Calculated properties

1. PtFe2 (I41/amd): DFT (r2SCAN) mean Bader effective charge QB of Fe 0.53 e, mean Bader effective charge QB of Pt -1.06 e
2. Pd9Fe2Sc (P4/mmm): DFT (r2SCAN) maximum ρλ over the transport axes 20.6 ×10⁻¹⁶ Ω m², transport spin polarization 35 %
3. Y2Si2S7 (C2/m): hybrid DFT (HSE06) calculated VBM–CBM gap 2.48 eV
4. HfSeTe, neutral vacancy on the Hf sublattice (next to 4 Se and 2 Te) in a sheet, 27-atom host supercell, chemical potentials taken from the elemental phases: r2SCAN+D3(BJ) E_form 5.58 eV
5. RuIrNiAl3 (P3m1): PET-OMat-S (machine-learned potential) lowest zone-centre optic mode frequency (negative when imaginary) 153.1 cm⁻¹
6. Sc2CaO4 (Pnma), (100) slab, terminated by Ca over O, from the bulk band edges: hybrid DFT (HSE06) E_vac − E_CBM 0.22 eV
7. Cs2RuBr2F4 (Fmmm): r2SCAN+rVV10 shifted to the HSE06 gap calculated absorption onset relative to the band gap 1.28 eV, photon energy at which the direct absorption coefficient reaches 10 μm⁻¹ 3.42 eV, α_dir(589 nm) 0.00 per μm, ideal solar cell efficiency for a 0.5 μm thick absorber with direct absorption only 1.5 %
8. AlHg2AgTe4 (I-42m): hybrid DFT (HSE06) calculated VBM–CBM gap 0.92 eV
9. Nb3In2S6 (R32): r2SCAN+rVV10 (remark: metallic, and in good metals electrons carry most of the heat) Pugh's ratio B/G 1.26, longitudinal wave velocity 3.94 km s⁻¹, shear wave velocity 2.45 km s⁻¹, mean sound speed 2.70 km s⁻¹, Debye temperature (ΘD) 289 K, κ_min 0.64 W m-1 K-1
10. RhPSe (P213), holes: r2SCAN+SOC (remark: The undoped crystal's own electrons and holes change the coefficient by 10 μV/K or more up to 10¹⁸ per cm³ at 900 K, and the second set's often at heavier doping and lower temperature too. Those values hang on the gap, and on giving electrons and holes the same relaxation time. r2SCAN usually makes a gap too narrow. HSE06 gives these bands a gap of 1.79 eV) Seebeck coefficient S at T = 300 K and doping concentration 1e+18 cm⁻³ 578 uV/K, Seebeck coefficient S at T = 300 K and doping concentration 1e+19 cm⁻³ 381 uV/K, Seebeck coefficient S at T = 300 K and doping concentration 1e+20 cm⁻³ 198 uV/K, Seebeck coefficient S at T = 300 K and doping concentration 1e+21 cm⁻³ 60 uV/K
11. L12 TiIr3 (Pm-3m), -1% biaxial strain in the (111) plane: DFT-PBEsol lowest zone-centre optic mode frequency (negative when imaginary) 137.1 cm⁻¹
12. monoclinic Ga2O3: vdW-DF3-opt2 elastic constant C33 316 GPa, elastic constant C44 49.8 GPa, elastic constant C66 90.1 GPa